Calculated properties

formula & space group & case & theory & result \\
\hline
AgScSnS4 & Imma & (001) surface, ending in Sn2S4 over Ag, from the bulk band edges & r²SCAN & conduction band minimum below the vacuum level 5.58 eV \\
orthorhombic ordered GeSe$_{0.5}$S$_{0.5}$ & Pmc2$_{1}$ & - & r2SCAN+rVV10 & volume per atom 22.4 Å^3/atom \\
RuO4 & C2/c & - & G0W0+BSE & first bright exciton energy E$_{X}$ 3.742 eV \\
orthorhombic Sn$_{6}$Mg$_{5}$ & Immm & - & r²SCAN & average QTAIM charge of Mg 1.49 e; average QTAIM charge of Sn -1.24 e \\
tetragonal Ir$_{2}$FeW & P4/mmm & - & r²SCAN & Debye temperature (elastic) 470.8 K \\
cubic RhFr$_{3}$F$_{6}$ & Fm$\bar{3}$m & - & r²SCAN & electron DOS mass m$_{de}$ 11 m0; N$_{C}$ (300 K) 8.5e+20 cm^-3; energy offset of the second conduction band from the first 0.00 eV; energy spacing of the two uppermost valence bands 0.00 eV \\
orthorhombic HgLiRbTe$_{2}$ & Pnma & - & HSE06+D3 & calculated bandgap energy 1.54 eV \\
orthorhombic AgKCO$_{3}$ & Ibca & calculated at 300 K & r²SCAN & Λ$_{median}$ of heat-carrying phonons 11 nm; median group velocity of heat-carrying phonons 1.7 km/s \\
tetragonal Rh$_{5}$NiSc$_{2}$B$_{2}$ & P4/mbm & - & r²SCAN & m(Sc) -0.05 Bohr magnetons; m(Ni) 1.00 Bohr magnetons \\
hexagonal SnCu$_{3}$ & P6$_{3}$/mmc & - & r²SCAN & ⟨ε$_{2}$^inter⟩ (800–2500 nm) 20 \\
orthorhombic ordered Zn$_{2}$Ga$_{0.5}$Al$_{0.5}$AsSe$_{2}$ & C222 & - & r²SCAN & volume per atom 22.8 Å^3/atom \\
TaN(11$\bar{2}$0) [P$\bar{6}$2m] grown on WC(10$\bar{1}$0) & - & - & r2SCAN+rVV10 & minimum atom–atom distance between film and substrate 2.13 Å \\
Ba2SrMoO6 & P21/c & - & r²SCAN & average electron effective mass 1.00 m0 \\
Ba$_{3}$V$_{2}$O$_{8}$(01$\bar{1}$2) with a Mg$_{2}$Ge(110) overlayer & - & - & r2SCAN+rVV10 with HSE06 band edges & valence band lineup (film measured from the substrate) 4.54 eV; conduction band lineup (film measured from the substrate) -0.38 eV \\
Tm6ReO12 & R-3 & - & r²SCAN & vibrational Helmholtz energy A$_{vib}$ at 50 K 61 meV atom⁻¹; vibrational Helmholtz energy A$_{vib}$ at 100 K 58 meV atom⁻¹; vibrational Helmholtz energy A$_{vib}$ at 200 K 48 meV atom⁻¹; vibrational Helmholtz energy A$_{vib}$ at 298 K 29 meV atom⁻¹; vibrational Helmholtz energy A$_{vib}$ at 600 K -66 meV atom⁻¹; vibrational Helmholtz energy A$_{vib}$ at 1000 K -248 meV atom⁻¹ \\
monoclinic KCsSiSe$_{2}$S & C2/m & - & r2SCAN+rVV10 shifted to the HSE06 gap & b-axis refractive index at 589 nm 1.94; n at 589 nm along the indicatrix axis 62° from the crystallographic c axis 2.08; n(589 nm) at 24° from the a axis 2.11 \\